DFT results

compound; symmetry; functional; result
monoclinic CuNaPO4; P21/c; r2SCAN+U; "energy above hull 0.0 meV/atom; density 3.94 g/cm³"
tetragonal intermetallic Nb2CoIr9; P4/mmm; r2SCAN; "electrons per atom (filled shells, Nb 4d) 4.1; band centre from the Fermi level (filled shells, Nb 4d) -3.73 eV; electrons per atom (filled shells, Co 3d) 7.6; band centre from the Fermi level (filled shells, Co 3d) -3.02 eV; electrons per atom (filled shells, Ir 5d) 7.9; band centre from the Fermi level (filled shells, Ir 5d) -3.54 eV"